Calculated properties

r2SCAN gives Ga2CoLa5 (#55) a surface energy of the lowest termination of the easiest face of 0.67 J/m² and a work function of the lowest termination of the easiest face of 2.76 eV. r2SCAN predicts that La4Ru (I41/amd) has a surface energy of the lowest termination of the easiest face of 0.65 J/m² and a work function of the lowest termination of the easiest face of 2.69 eV.